| compound | space group | system | method | share of the lattice thermal conductivity that is tunnelling between modes at 300 K by the Boltzmann equation in r2SCAN, with one element's mass changed [%] | share of the heat-carrying phonons' scattering that is by four-phonon collisions at 300 K by the Boltzmann equation in r2SCAN, with one element's mass changed [%] | free path beyond which half of the heat is carried at 300 K by the Boltzmann equation in r2SCAN, with one element's mass changed [nm] | lattice thermal conductivity along a at 300 K by the Boltzmann equation in r2SCAN, with one element's mass changed [W/(m K)] | lattice thermal conductivity along b at 300 K by the Boltzmann equation in r2SCAN, with one element's mass changed [W/(m K)] | lattice thermal conductivity along c at 300 K by the Boltzmann equation in r2SCAN, with one element's mass changed [W/(m K)] |
|---|---|---|---|---|---|---|---|---|---|
| ordered MgTe0.75S0.25 | Pmm2, no. 25 | temperature: 300, mass of: Mg, mass: 112.4 | Boltzmann equation in r2SCAN+rVV10, with Mg's mass set to 112.4 | 1.29 | 14.6 | 93.5 | 6.52 | 5.48 | 4.93 |
| Cd2TiO4 | P4322, no. 95 | temperature: 300, mass of: Ti, mass: 91.2 | Boltzmann equation in r2SCAN, with Ti's mass set to 91.2 | 15.82 | 8.3 | 77.5 | 3.74 | 3.74 | 3.79 |